{"compound": "rhombohedral Co₂Ti₃Nb(PO₄)₆", "space_group": "R3, No. 146", "method": "r2SCAN+U", "distance to the convex hull [meV/atom]": 42, "mass density [g/cc]": 3.43}
{"compound": "tetragonal Sr₂FeSbO₆", "space_group": "I4/m, No. 87", "method": "r2SCAN+U", "distance to the convex hull [meV/atom]": 0.0, "mass density [g/cc]": 5.98, "ΔHf (incl. SOC) [eV per atom]": -2.459}
{"compound": "rhombohedral CO₂ (carbon dioxide)", "space_group": "R3̄c, No. 167", "method": "r2SCAN+rVV10", "distance to the convex hull [meV/atom]": 10, "atomization energy per atom [eV per atom]": 5.84, "mass density [g/cc]": 1.81, "expt.": "CO2 (solid, Pa-3): density 1.53 g/cm³ (solid)"}
{"compound": "monoclinic K₃Y₂ScO₆", "space_group": "C2/m, No. 12", "method": "r2SCAN meta-GGA", "distance to the convex hull [meV/atom]": 13, "atomization energy per atom [eV per atom]": 5.66, "mass density [g/cc]": 3.96}